Computed values

Crystal  Symmetry  Method  Remark  Result
orthorhombic YAl7N8  Cmmm  SevenNet-0 (machine-learned potential)  -  unit cell volume (Z = 2) 296.5 Å³
MnNi4Al2Si  R-3m  r2SCAN  -  unit-cell volume (hexagonal axes, Z = 3) 278.2 Å³; volume per atom 11.59 Å³
WPtRh  P4/nmm  GAM  -  conventional cell volume 91.55 Å³; number of atoms in the cell 6
orthorhombic KLiGeO3  Cmcm  r2SCAN  -  conventional cell volume (Z = 4) 288.2 Å³
cubic perovskite strontium hafnate  -  PBE  -  unit cell volume (5 atoms) 71.79 Å³
HfPd2NiSi4  Pm  r2SCAN  -  volume of the conventional unit cell (Z = 1) 120.0 Å³; volume per atom 15.00 Å³
tetragonal B2Sc3N4P  I-4m2  rMS-RPBEl  -  unit cell volume 247.0 Å³; number of atoms in the cell 20
Ba2SrSi6  P-3m1  PBE  -  volume of the unit cell 223.0 Å³; number of atoms in the cell 9
trigonal KAu2CrF6  P-31m  r2SCAN+U  -  conventional cell volume (10 atoms) 207.4 Å³
Mg2Ti4CN  P-3m1  r2SCAN  -  volume of the unit cell 120.3 Å³; number of formula units Z 1
bcc tantalum  -  MACE-MPA-0 (machine-learned potential)  -  cell volume V (2 atoms) 36.55 Å³
trigonal CsMnFeO6  P312  PBEsol  -  unit cell volume 134.6 Å³; number of atoms in the cell 9
monoclinic Ce4Pd10In21  C2/m  r2SCAN  -  volume of the unit cell 1508 Å³; number of formula units Z 2
MgCu2HfO4  P-6m2  PET-OMat-S (machine-learned potential)  -  unit-cell volume (Z = 1) 98.67 Å³
inverse spinel nickel cobaltite  Imma  r2SCAN+U  -  conventional cell volume (28 atoms) 270.2 Å³
rhombohedral Cr2MoMn  R-3m  PBEsol  doubtful  unit cell volume (hexagonal axes, 12 atoms) 145.8 Å³
orthorhombic BaAg2HfSe4  I222  PET-OMat-S (machine-learned potential)  -  unit-cell volume 467.1 Å³; number of atoms in the cell 16
RbCaH3  Pm-3m  vdW-DF  -  cell volume V 96.51 Å³; number of atoms in the cell 5
CaTiIr2Ge  I-4m2  PET-OMAD-S (machine-learned potential)  -  cell volume (10 atoms) 181.3 Å³
HfSiO4  I41md  SevenNet-l3i5 (machine-learned potential)  -  cell volume V (24 atoms) 249.4 Å³
Co3Ni2Si10  Immm  GFN1-xTB (tight binding)  -  cell volume 421.4 Å³; number of atoms in the cell 30
tetragonal TaRu4Al3  P4/mmm  PET-OMAD-S (machine-learned potential)  -  volume of the conventional unit cell 109.8 Å³; number of formula units Z 1
tetragonal Nb2RhSi2  P4/mbm  PBEsol  -  conventional cell volume (10 atoms) 147.2 Å³; volume per atom 14.72 Å³
orthorhombic PtNiSi2  Pmn21  PBE  -  volume of the conventional unit cell (Z = 2) 111.1 Å³; volume per atom 13.88 Å³
cubic Cs2TlNiF6  Fm-3m  PET-OMat-S (machine-learned potential)  -  unit cell volume 732.3 Å³; number of formula units Z 4; volume per atom 18.31 Å³
SrCa5Pb2Br16  Cm  HSEsol  -  cell volume V 1715 Å³; number of atoms in the cell 48
tetragonal HfTaNbAu  I4/mmm  PBEsol  -  volume of the unit cell 289.8 Å³; number of atoms in the cell 16
tetragonal LiGdCd2  P4/mmm  r2SCAN  -  unit cell volume 96.68 Å³; number of atoms in the cell 4; volume per atom 24.17 Å³
tetragonal LuPd2Ge2  I4/mmm  r2SCAN  -  unit cell volume (Z = 2) 177.8 Å³
rhombohedral CdZnTe2  R3m  PBEsol  -  unit-cell volume (hexagonal axes) 372.1 Å³; number of atoms in the cell 12; volume per atom 31.01 Å³
hexagonal WHfS2Te2  P-6m2  PBE+D3(BJ)  -  volume of the conventional unit cell 127.6 Å³; number of atoms in the cell 6
Ba2SnMo2N4  P21  r2SCAN  -  unit cell volume (Z = 4) 748.1 Å³